DFT results

Within DFT-r2SCAN, La2FeSi2 (space group C2/m) is found to have an electric field gradient Vzz at Fe of -1.94 ×10²¹ V/m² and an asymmetry parameter η of the Fe EFG tensor of 0.80.

Within r²SCAN+rVV10, Ba6In2OF (space group Fm-3m) is found to have an electric field gradient Vzz at Ba of -1.56 ×10²¹ V/m², an asymmetry parameter η of the Ba EFG tensor of 0.00, a Ba quadrupolar coupling magnitude of 8.91 MHz, a highest Ba NQR frequency of 4.45 MHz, an electric field gradient Vzz at In of 0.00 ×10²¹ V/m² and an electric field gradient Vzz at O of 0.00 ×10²¹ V/m².

Within DFT-r2SCAN, LaCoN3 (space group P-1) is found to have an electric field gradient Vzz at La of -10.2 ×10²¹ V/m², an asymmetry parameter η of the La EFG tensor of 0.95, a La quadrupolar coupling magnitude of 50.6 MHz, a highest La NQR frequency of 9.79 MHz, an electric field gradient Vzz at Co of 4.68 ×10²¹ V/m² and an asymmetry parameter η of the Co EFG tensor of 0.93.

Y2Ni3Rh (space group R-3m) was studied in DFT-r2SCAN, where its electric field gradient Vzz at Y equals 0.82 ×10²¹ V/m², its asymmetry parameter η of the Y EFG tensor equals 0.00, its electric field gradient Vzz at Ni equals -2.88 ×10²¹ V/m², its asymmetry parameter η of the Ni EFG tensor equals 0.44, its Ni quadrupolar coupling magnitude equals 11.3 MHz and its highest Ni NQR frequency equals 5.82 MHz.

LaNi2Bi2 (space group P4/nmm) was studied in DFT-r2SCAN, where its electric field gradient Vzz at La equals 0.61 ×10²¹ V/m², its asymmetry parameter η of the La EFG tensor equals 0.00, its La quadrupolar coupling magnitude equals 3.05 MHz and its highest La NQR frequency equals 0.653 MHz.

Within r²SCAN+rVV10, RbTlHgBr4 (space group P21/m) is found to have an electric field gradient Vzz at Rb of -2.43 ×10²¹ V/m², an asymmetry parameter η of the Rb EFG tensor of 0.32, a Rb quadrupolar coupling magnitude of 7.85 MHz, a highest Rb NQR frequency of 3.99 MHz, an electric field gradient Vzz at Tl of -3.92 ×10²¹ V/m² and an asymmetry parameter η of the Tl EFG tensor of 0.93.

La6SnP4 (space group Cmcm) was studied in r²SCAN+rVV10, where its electric field gradient Vzz at Sn equals -2.12 ×10²¹ V/m² and its asymmetry parameter η of the Sn EFG tensor equals 0.99.

Ac4Ir2Se (space group R-3m) was studied in r²SCAN+rVV10, where its electric field gradient Vzz at Se equals 0.68 ×10²¹ V/m² and its asymmetry parameter η of the Se EFG tensor equals 0.00.

Within DFT-r2SCAN, HfMoN (space group P4/nmm) is found to have an electric field gradient Vzz at Hf of 0.36 ×10²¹ V/m², an asymmetry parameter η of the Hf EFG tensor of 0.00, a Hf quadrupolar coupling magnitude of 29.2 MHz, a highest Hf NQR frequency of 6.26 MHz, an electric field gradient Vzz at Mo of 3.01 ×10²¹ V/m² and an asymmetry parameter η of the Mo EFG tensor of 0.00.

Y8GeP3Te3 (space group R-3m) was studied in r²SCAN+rVV10, where its electric field gradient Vzz at Ge equals 1.34 ×10²¹ V/m², its asymmetry parameter η of the Ge EFG tensor equals 0.00, its Ge quadrupolar coupling magnitude equals 6.33 MHz, its highest Ge NQR frequency equals 1.05 MHz, its electric field gradient Vzz at P equals 0.69 ×10²¹ V/m² and its asymmetry parameter η of the P EFG tensor equals 0.55.

(VO)2F4·3H2O (space group C2/c) was studied in r²SCAN+U+rVV10, where its electric field gradient Vzz at V equals 2.42 ×10²¹ V/m², its asymmetry parameter η of the V EFG tensor equals 0.16, its V quadrupolar coupling magnitude equals 3.04 MHz and its highest V NQR frequency equals 0.650 MHz.

Within DFT-r2SCAN, MgRhGe2 (space group Cmcm) is found to have an electric field gradient Vzz at Ge of 9.00 ×10²¹ V/m², an asymmetry parameter η of the Ge EFG tensor of 0.25, a Ge quadrupolar coupling magnitude of 42.6 MHz and a highest Ge NQR frequency of 7.07 MHz.